Computed values

Formula, Space group, Case, Method, Remark, ω_max(Γ) [cm⁻¹]
CaRh2GaSi, I4mm, -, PBEsol, without LO-TO splitting, 377
Pb2SiC, "P3m1, #156", -, HSE06, without LO-TO splitting, 802
AgAl3P2Te2, P-4m2, -, PET-MAD-S 1.6 (machine-learned potential), without LO-TO splitting, 421
AlAsO3, R-3, -, r2SCAN+rVV10, without LO-TO splitting, 811
CuYSrTeS2, "Cmcm, #63", -, r2SCAN+rVV10, has imaginary modes; without LO-TO splitting, 287
W2Gd2O7, "I4_1/a, #88", -, r2SCAN+U, without LO-TO splitting, 748
CrZnF6, "R-3, #148", +1.2% [0001] uniaxial strain, PBEsol, without LO-TO splitting, 624
ordered Mg0.2Zn0.8S, "I-4m2, #119", -, PET-MAD-S 1.6 (machine-learned potential), without LO-TO splitting, 405
Ta4Fe2NiPdSn4, I-4, -, MACE-MPA-0 (machine-learned potential), without LO-TO splitting, 252
Cd2OSe, "Cmc2_1, #36", -, r²SCAN, without LO-TO splitting, 451
hcp Hf, P63/mmc, -, r²SCAN, without LO-TO splitting, 95
CdPb4Se2Te3, "R3m, #160", -, r²SCAN, without LO-TO splitting, 140
CoIrGe2, Pmn21, +2% uniaxial strain along [010], r²SCAN, without LO-TO splitting, 286
calcium bichromate (CaCr2O7), "P2_1, #4", -, r²SCAN, without LO-TO splitting, 1068
V5Si, Cmmm, at 4.5 GPa, HSE06, without LO-TO splitting, 425
RuWVTa, "P4mm, #99", -3% [110] uniaxial strain, HSE06, without LO-TO splitting, 322